[r2SCAN] Hf3NiPd2Ga3 intermetallic (space group P-6, No. 174): EFG Vzz (Ni) = 0.88 ×10²¹ V/m², Ni quadrupolar asymmetry parameter ηQ = 0.00, Ni quadrupolar coupling constant CQ (absolute value) = 3.46 MHz, highest-frequency Ni NQR line = 1.73 MHz, EFG Vzz (Ga) = 3.45 ×10²¹ V/m², Ga quadrupolar asymmetry parameter ηQ = 0.99
[r2SCAN] YBi2InO6 (space group P21/c): EFG Vzz (In) = 2.31 ×10²¹ V/m², In quadrupolar asymmetry parameter ηQ = 0.68, In quadrupolar coupling constant CQ (absolute value) = 43.2 MHz, highest-frequency In NQR line = 6.92 MHz
[r²SCAN+U] bismuth nickel vanadium oxide BiNiV2O8 (space group P-3m1, No. 164): EFG Vzz (Bi) = -24.6 ×10²¹ V/m², Bi quadrupolar asymmetry parameter ηQ = 0.00, Bi quadrupolar coupling constant CQ (absolute value) = 251 MHz, highest-frequency Bi NQR line = 41.9 MHz, EFG Vzz (Ni) = 1.43 ×10²¹ V/m², Ni quadrupolar asymmetry parameter ηQ = 0.00
[r2SCAN] Tl2MnTe3O12 (space group R-3m, No. 166): EFG Vzz (Te) = -17.1 ×10²¹ V/m², Te quadrupolar asymmetry parameter ηQ = 0.16
[r2SCAN] La2RhGa intermetallic (space group P21/m, No. 11): EFG Vzz (Rh) = -13.2 ×10²¹ V/m², Rh quadrupolar asymmetry parameter ηQ = 0.56, EFG Vzz (Ga) = 5.47 ×10²¹ V/m², Ga quadrupolar asymmetry parameter ηQ = 0.26, Ga quadrupolar coupling constant CQ (absolute value) = 22.6 MHz, highest-frequency Ga NQR line = 11.4 MHz
[r²SCAN+rVV10] IrBrCl3 (space group Cc, No. 9): EFG Vzz (Br) = 43.2 ×10²¹ V/m², Br quadrupolar asymmetry parameter ηQ = 0.39, Br quadrupolar coupling constant CQ (absolute value) = 323 MHz, highest-frequency Br NQR line = 165 MHz
[r2SCAN] VRhPd2 (space group Pmmn): EFG Vzz (Pd) = -1.16 ×10²¹ V/m², Pd quadrupolar asymmetry parameter ηQ = 0.50, Pd quadrupolar coupling constant CQ (absolute value) = 18.5 MHz, highest-frequency Pd NQR line = 5.32 MHz
[r2SCAN] In3Ga4Sn intermetallic (space group Pmmn, No. 59): EFG Vzz (Sn) = 3.79 ×10²¹ V/m², Sn quadrupolar asymmetry parameter ηQ = 0.23
[r²SCAN+rVV10] Sr5Te4Se (space group I4/mmm, No. 139): EFG Vzz (Se) = -2.85 ×10²¹ V/m², Se quadrupolar asymmetry parameter ηQ = 0.00
[r2SCAN] La4PtIn (space group F-43m): EFG Vzz (In) = 8.03 ×10²¹ V/m², In quadrupolar asymmetry parameter ηQ = 0.00, In quadrupolar coupling constant CQ (absolute value) = 150 MHz, highest-frequency In NQR line = 25.0 MHz
[r2SCAN] Sc2MgRh4Ga intermetallic (space group R-3m, No. 166): EFG Vzz (Sc) = 0.08 ×10²¹ V/m², Sc quadrupolar asymmetry parameter ηQ = 0.00, Sc quadrupolar coupling constant CQ (absolute value) = 0.411 MHz, highest-frequency Sc NQR line = 0.088 MHz, EFG Vzz (Mg) = 0.14 ×10²¹ V/m², Mg quadrupolar asymmetry parameter ηQ = 0.00
[r2SCAN] MgZrMn4 intermetallic (space group F-43m, No. 216): EFG Vzz (Mg) = -0.05 ×10²¹ V/m², Mg quadrupolar asymmetry parameter ηQ = 0.00, Mg quadrupolar coupling constant CQ (absolute value) = 0.223 MHz, highest-frequency Mg NQR line = 0.067 MHz, EFG Vzz (Zr) = -2.74 ×10²¹ V/m², Zr quadrupolar asymmetry parameter ηQ = 0.00